Crystal & Space group & Case & Method & Remark & Result \\
\hline
AgSe2O5 & C2/c & -4.5% (001) biaxial strain, out-of-plane dimension fixed & SevenNet-l3i5+D3(BJ) (machine-learned potential) & - & strain energy per atom 12.01 meV per atom; mean in-plane stress σ∥ (positive = tensile) -3.188 GPa \\
KAgPtF6 & P312 & -1% (0001) biaxial strain & OFR2 & - & strain energy per atom 0.659 meV per atom; mean in-plane stress σ∥ (positive = tensile) -0.545 GPa \\
Ba2Sr4N3H3 & C2/m & +1.5% (010) biaxial strain, out-of-plane dimension fixed & DFT-PBEsol & - & strain energy per atom 2.442 meV per atom; mean in-plane stress σ∥ (positive = tensile) 1.274 GPa \\
KRb5Ag2Br4 & C2/m & uniaxially strained by -2.25% along [100], zero transverse strain & DFT-r2SCAN & - & strain energy per atom 1.343 meV per atom; uniaxial stress (tension positive) -0.461 GPa \\
ScAl2CNO & R-3m & uniaxially strained by +3% along [11-20] & SevenNet-l3i5+D3(BJ) (machine-learned potential) & - & strain energy per atom 8.323 meV per atom; uniaxial stress (tension positive) 8.016 GPa \\
Hg3ZnS2Se2 & P3m1 & +1% uniaxial strain along [1-100] & DFT-r2SCAN & - & strain energy per atom 0.277 meV per atom; uniaxial stress (tension positive) 0.389 GPa \\
H3SBr & R3m & uniaxially strained by +1.5% along [1-100] & rVV10 & - & strain energy per atom 0.225 meV per atom; uniaxial stress (tension positive) 0.339 GPa \\
Mn3ZnC & Pm-3m & +2.4% (110) biaxial strain, out-of-plane dimension fixed & DFT-r2SCAN & doubtful & strain energy per atom 13.13 meV per atom \\
In2Al4N3As3 & P3m1 & +3% shear deformation between [0001] and [1-100] & PET-OMat-S (machine-learned potential) & - & strain energy per atom 1.362 meV per atom; τ_shear 0.804 GPa \\
ordered Ta0.5Nb0.5Bi & Pmm2 & +2% (010) biaxial strain & HISS & doubtful & strain energy per atom 6.575 meV per atom \\
KCd2InSe4 & I-42m & +1% (001) biaxial strain & DFT-r2SCAN & - & strain energy per atom 0.234 meV per atom; mean in-plane stress σ∥ (positive = tensile) 0.139 GPa \\
SnTaO3 & C2 & +1.6% (100) biaxial strain & DFT-PBEsol & - & strain energy per atom 1.963 meV per atom; mean in-plane stress σ∥ (positive = tensile) 1.581 GPa \\
magnesium selenide & P42/mnm & +1.12% shear deformation between [001] and [110] & PET-MAD-S 1.6 (machine-learned potential) & - & strain energy per atom 0.174 meV per atom; τ_shear 0.169 GPa \\
UV2 & Fd-3m & uniaxially strained by +4.5% along [001], zero transverse strain & MACE-MPA-0 (machine-learned potential) & - & strain energy per atom 17.34 meV per atom; uniaxial stress (tension positive) 7.146 GPa \\
Sr2HgAsSb & Cmc21 & +1% biaxial strain in the (001) plane, other dimensions held & BEEF-vdW & - & strain energy per atom 1.623 meV per atom; mean in-plane stress σ∥ (positive = tensile) 0.819 GPa \\
K6AsBi & P-6m2 & -1% biaxial strain in the (10-10) plane & SevenNet-l3i5 (machine-learned potential) & - & strain energy per atom 0.450 meV per atom; mean in-plane stress σ∥ (positive = tensile) -0.166 GPa \\
In3Ga3P4Sb2 & P3m1 & +3% shear deformation between [11-20] and [1-100] & DFT-r2SCAN & - & strain energy per atom 2.741 meV per atom; τ_shear 1.132 GPa \\
Ga3B4P7 & I-4m2 & -1% (100) biaxial strain & MACE-MPA-0 (machine-learned potential) & - & strain energy per atom 2.022 meV per atom; mean in-plane stress σ∥ (positive = tensile) -2.191 GPa \\
chalcopyrite ZnSnAs2 & I-42d & -1.6% uniaxial strain along [001] & vdW-DF2 & - & strain energy per atom 1.058 meV per atom; uniaxial stress (tension positive) -0.718 GPa \\
Sn5Pb3Si2 & Imm2 & -3% (010) biaxial strain & DFT-r2SCAN & doubtful & strain energy per atom 14.93 meV per atom \\
antiperovskite Ti3InN & - & -2% (001) biaxial strain & DFT-r2SCAN & doubtful & strain energy per atom -4.388 meV per atom \\
LiCu2BiS4 & I-42m & -1.5% (001) biaxial strain & PET-MAD-S 1.6 (machine-learned potential) & - & strain energy per atom 1.516 meV per atom; mean in-plane stress σ∥ (positive = tensile) -0.789 GPa \\
Al4NSb3 & I-42m & uniaxially strained by +1.5% along [110] & MACE-MPA-0 (machine-learned potential) & - & strain energy per atom 1.174 meV per atom; uniaxial stress (tension positive) 1.076 GPa \\
sanmartinite (zinc tungstate) & - & uniaxially strained by -1.2% along [001] & DFT (LDA) & - & strain energy per atom 1.072 meV per atom; uniaxial stress (tension positive) -2.645 GPa \\
Pd5Ag2Te & I4mm & uniaxially strained by +1.2% along [001] & SevenNet-0 (machine-learned potential) & - & strain energy per atom 0.432 meV per atom; uniaxial stress (tension positive) 0.674 GPa \\
germanium-III & - & +1.5% (100) biaxial strain & Tersoff (force field) & - & strain energy per atom 1.906 meV per atom; mean in-plane stress σ∥ (positive = tensile) 0.940 GPa \\
CrB4 & Immm & +0.8% uniaxial strain along [100] & MACE-MPA-0 (machine-learned potential) & - & strain energy per atom 0.626 meV per atom; uniaxial stress (tension positive) 3.343 GPa \\
LaPbO2Br & I4mm & +2% (001) biaxial strain & MACE-MPA-0 (machine-learned potential) & - & strain energy per atom 6.672 meV per atom; mean in-plane stress σ∥ (positive = tensile) 2.291 GPa \\
CsKAg2O4 & C2 & -1% (001) biaxial strain & r2SCAN+D3(BJ) & - & strain energy per atom 0.678 meV per atom; mean in-plane stress σ∥ (positive = tensile) -0.496 GPa \\
Na2Ga2OSe3 & C2 & uniaxially strained by -0.5% along [010] & PET-OMat-S (machine-learned potential) & - & strain energy per atom 0.068 meV per atom; uniaxial stress (tension positive) -0.184 GPa \\
KInS & P21/m & +3% (001) biaxial strain & DFT-r2SCAN & - & strain energy per atom 3.981 meV per atom; mean in-plane stress σ∥ (positive = tensile) 0.681 GPa \\
TiAgF6 & P-1 & +1.5% biaxial strain in the (001) plane, other dimensions held & MACE-MPA-0 (machine-learned potential) & - & strain energy per atom 0.603 meV per atom; mean in-plane stress σ∥ (positive = tensile) 0.382 GPa \\